Calculated properties

Task: estimate the DFT-r2SCAN result for hexagonal Ta₅Ge₃N in P6₃/mcm.
Answer: net spin moment 0.00 μB per atom

Q: What does DFT-HSE06 give for CuMgAlSe3 in Cm?
A: The net spin moment is 0.00 μB per atom.